compound & space group & system & theory & remark & result \\
\hline
HfTi₂S₆ & P3̄1m & at the lattice parameters of HfNb₂S₆ & r2SCAN+rVV10 & - & theoretical minimum direct energy gap 0.971 eV \\
Th₅Sb₄As & R3̄m & - & r2SCAN+rVV10 & - & closest Th–As contact distance 3.01 angstrom; closest Th–Sb contact distance 3.16 angstrom \\
ScSi2 & C2/m & - & r²SCAN & metallic, and in good metals electrons carry most of the heat & Pugh ratio (K/G) 1.66; v_l 7.37 km/s; transverse acoustic velocity 4.26 km/s; Debye-averaged speed of sound 4.73 km/s; θ_D 543 K; minimum lattice thermal conductivity κ_min 1.3 W/m-K \\
amorphous Ge36As18Te46 & - & - & r²SCAN & a learned potential made the glass & static relative permittivity ε_r 24.296 \\